First-principles data

Task: estimate the r2SCAN+rVV10 with HSE06 band edges result for V on La's site in rock-salt LaP (space group Fm-3m) (remark: further charges may be stable).
Answer: (2+/+) charge transition level above the VBM 0.06 eV and (2+/+) charge transition level below the CBM 0.07 eV

Q: What does r2SCAN with HSE06 band edges give for Al substituting for Zn in ZnLa2BaS5 (space group I4/mcm)?
A: The (+/0) charge transition level above the VBM is 2.32 eV and the donor ionization energy (+/0) is 0.02 eV.

Task: estimate the hybrid DFT (HSE06) result for an interstitial Ti atom in 2H-tungsten diselenide (remark: further charges may be stable).
Answer: (2+/+) charge transition level above the VBM 1.10 eV and (2+/+) charge transition level below the CBM 0.42 eV

Q: What does r2SCAN with HSE06 band edges give for Cl substituting for O in Al14Ca11O32 (space group C2) (site 4c at 0.22 0.3 0.63) (remark: further charges may be stable)?
A: The (+/-) charge transition level above the VBM is 4.10 eV and the (+/-) charge transition level below the CBM is 0.79 eV.

Task: estimate the r2SCAN with HSE06 band edges result for interstitial H in Ag3HfF7 (space group Cm) (remark: further charges may be stable).
Answer: (+/-) charge transition level above the VBM 2.54 eV

Task: estimate the r2SCAN with HSE06 band edges result for Pb substituting for Bi in lisiguangite (PtCuBiS3).
Answer: acceptor ionization energy (0/-) 0.01 eV and (0/-) charge transition level below the CBM 1.26 eV

Q: What does r2SCAN with HSE06 band edges give for a Se-on-Zn antisite defect in Zn3SeS2 (space group Cc) (site 4a at 0.02 0.41 0.01)?
A: The (-/2-) charge transition level above the VBM is 2.29 eV and the (-/2-) charge transition level below the CBM is 0.69 eV.

Task: estimate the hybrid DFT (HSE06) result for Ti on Hf's site in Ba2HfTiO6 (space group P4mm) (remark: further charges may be stable).
Answer: (2+/0) charge transition level above the VBM 0.38 eV, (2+/0) charge transition level below the CBM 3.68 eV, acceptor ionization energy (0/-) 3.62 eV and (0/-) charge transition level below the CBM 0.44 eV